Calculated properties

* K3PtP2 (No. 15): r2SCAN+rVV10 unit cell volume (24 atoms) 681.4 Å³
* Pd2AgH2 (No. 139): PBEsol unit cell volume (Z = 2) 100.9 Å³
* Ni12AlP3 (No. 123): PBEsol unit cell volume (Z = 1) 166.4 Å³
* Cs3VTe4 (No. 217): vdW-DF3-opt2 cell volume (Z = 2) 719.0 Å³
* Fe2Co2RhIr3 (No. 99): r2SCAN cell volume V 102.3 Å³, number of formula units Z 1
* Ge5O8F4 (No. 10): r2SCAN+rVV10 conventional cell volume 168.5 Å³, number of formula units Z 1
* Li3LaGa2 (No. 12): r2SCAN unit-cell volume (Z = 4) 476.6 Å³
* anti-Ruddlesden-Popper Ca4Sb2O (No. 139): r2SCAN+rVV10 unit cell volume (Z = 2) 353.2 Å³